| compound | symmetry | system | method | min. optical phonon freq. at Γ (imag. as negative) [cm⁻¹] | average high-frequency dielectric constant | polarization-averaged long-wavelength refractive index |
|---|---|---|---|---|---|---|
| K$_2$AgSb | Cmcm, no. 63 | -2.25% uniaxial strain along [100], other dimensions held | r2SCAN | 56.47 | 6.519 | 2.553 |